PBEsol run on ScAl2N3 (scandium aluminum nitride) in #119, ε_[110] = -1.5%, uniaxial finished: theoretical band gap = 2.33 eV
r2SCAN run on SrAlSi (strontium aluminum silicide) in #187 finished: phonon-limited resistivity at 300 K = 54.7 μΩ cm
PBE run on hcp Lu finished: density of states within about 0.2 eV of the Fermi level = 1.716 states/eV per atom, mean Fermi velocity = 2.989 10⁵ m/s
PBE run on MoS2 in P-3m1 finished: density = 4.30 g/cm³, energy above competing phases = 278 meV/atom, cohesive energy = 4.76 eV/atom, states at Fermi level = 0.45 per eV per atom; vs experimental value: MoS2 (P63/mmc): cohesive energy = 5.13 eV per atom (heats of formation); MoS2 (molybdenite, P63/mmc): density = 5.06 g/cm³
r2SCAN run on AsEuGeIr2 in #107 finished: density = 12.27 g/cm³, cohesive energy = 5.37 eV/atom, states at Fermi level = 0.45 per eV per atom
r2SCAN run on CsAgBr3 (cesium silver bromide) in #139 finished: density = 4.92 g/cm³, cohesive energy = 2.61 eV/atom, states at Fermi level = 0.19 per eV per atom
r2SCAN+U run on La4Fe3O12 in R-3 finished: states at Fermi level = 0.17 per eV per atom
r2SCAN+U run on stetindite (CeO4Si) finished: shear modulus = 62 GPa, Young's modulus = 167 GPa
PET-MAD-S 1.6 (machine-learned potential) run on ScInGaN3 (scandium indium gallium nitride) in #156 finished: lowest optical phonon at the zone centre (negative if imaginary) = 104.8 cm⁻¹, mean lattice thermal conductivity at 300 K = 5.511 W/(m K), lattice thermal conductivity across the c axis at 300 K = 5.589 W/(m K), lattice thermal conductivity along the c axis at 300 K = 5.354 W/(m K), mean lattice thermal conductivity at 300 K with a single isotope of each element = 5.520 W/(m K)
r2SCAN run on N5PU2 in #36 (remark: the crystal is unstable) finished: energy given off in reacting with ice = 2.22 eV per molecule
PBE+D3(BJ) run on STeTi in #156, two-dimensional structure, 2L finished: cleavage energy = 0.57 J/m²
PET-MAD-S 1.6 (machine-learned potential) run on ordered MoGe0.5Si1.5 in #99 finished: lowest optical phonon at the zone centre (negative if imaginary) = 166.0 cm⁻¹
r2SCAN+D3(BJ) run on zinc blende SeZn finished: electron effective mass = 0.13 electron masses; vs experimental value: electron mass = 0.16 m_e (cubic)
r2SCAN run on wurtz-stannite Ag2CdGeS4 finished: density = 4.78 g/cm³, energy above competing phases = -10 meV/atom, cohesive energy = 3.26 eV/atom; vs experimental value: density = 4.8334 g/cm³ (orthorhombic, Pmn2_1, X-ray density)
PBEsol run on hexagonal Cl3La, -3% equibiaxial strain in (0001) finished: energy relative to the unstrained cell = 7.457 meV/atom, mean in-plane stress, positive in tension = -1.470 GPa
PBE run on Sb2FeGaO6 in R3 (remark: not the ground state; doubtful) finished: electron effective mass = 2.84 electron masses
r2SCAN run on YPt2B2C in I4/mmm finished: volume = 12.9 Å³ per atom
PBEsol run on Ir2Pd3 intermetallic in #71, (001)-oriented surface, film 13.6 angstroms in thickness finished: mean distance to the nearest neighbour = 2.661 Å, distance between the film's outermost nuclei = 12.02 Å, shortest distance between two atoms = 2.655 Å
r2SCAN+U run on Co2MnO4 (cobalt manganese oxide) in #74 finished: density = 5.42 g/cm³, energy above competing phases = 9 meV/atom
r2SCAN run on WTeO6 in P21/c finished: magnetic moment = 0.00 μB per atom
PBE run on Li4Au3 intermetallic in #220 finished: magnetic moment = 0.00 μB per atom
r2SCAN run on CsCaAs (cesium calcium arsenide) in #129 finished: density = 3.69 g/cm³
PET-OMAD-S (machine-learned potential) run on half-Heusler RuSbTa, at the lattice parameters of ZrRuSb finished: lowest optical phonon at the zone centre (negative if imaginary) = 131.8 cm⁻¹
PBEsol run on elpasolite AgBiCl6Cs2, at a pressure of 4 GPa finished: lattice constant a = 10.32 Å, density = 4.800 g/cm³, mean distance to the nearest neighbour = 2.764 Å, shortest distance from Cs to its first shell of neighbours = 3.651 Å, longest distance from Cs to its first shell of neighbours = 3.651 Å, change in volume = -9.508 %; vs experimental value: AgBiCl6Cs2 (double perovskite, Fm-3m) at ambient pressure: a = 10.777 Å
r2SCAN run on AsNa7Te2 in #139 finished: formation energy = -0.86 eV per atom
r2SCAN run on LiBC in P63/mmc finished: shear modulus = 139.8 GPa, Young's modulus = 324 GPa
PBEsol run on ordered Ga0.5Sc0.5N in #166 finished: bulk modulus = 218 GPa
r2SCAN+rVV10 run on BaCl3O3Re in #4 finished: energy above competing phases = 32 meV/atom, cohesive energy = 4.87 eV/atom
r2SCAN run on ordered In0.5Al1.5O3 in #8 finished: magnetic moment = 0.00 μB per atom
r2SCAN+rVV10 run on LaHI2 in R3m finished: density-of-states mass of the electrons = 2.44 mₑ, electron mass in the lightest direction = 1.81 mₑ, electron mass in the heaviest direction = 2.48 mₑ, electrons' distance to the next band at their edge = 0.50 eV, density-of-states mass of the holes = 3.29 mₑ, hole mass in the lightest direction = 1.45 mₑ
PBEsol run on BP in #194 finished: density = 3.432 g/cm³, mean distance to the nearest neighbour = 2.163 Å, lattice constant a = 3.034 Å, lattice constant c = 5.072 Å, shortest distance from B to another atom = 2.163 Å; vs experimental value: BP (cubic, F-43m): density = 2.97 g/cm³ (theoretical density)
r2SCAN run on MgGe3Te4 in R3m finished: theoretical band gap = 0.71 eV